Within r2SCAN, SrSiN2 [#122] is found to have a valence-band separation Ev1 − Ev2 of 0.00 eV.

Within r2SCAN, delta-FeAl3Si2 [#60] is found to have an E_f of -0.15 eV per atom.

Ag2Pt3S4 [#14] was studied in r2SCAN+rVV10, where its E_f equals -0.37 eV per atom.

In8C [Pma2] was studied in r2SCAN, where its net spin moment equals 0.00 μB per atom.